DFT results

crystal & symmetry & method & remark & result \\
\hline
HgAs2 & I4122 & r2SCAN+D4 & - & total magnetic moment 0.00 μB per formula unit \\
infinite-layer LaNiO$_{2}$ & - & LAK & in its own antiferromagnetic order & magnetic moment 0.00 μB per formula unit \\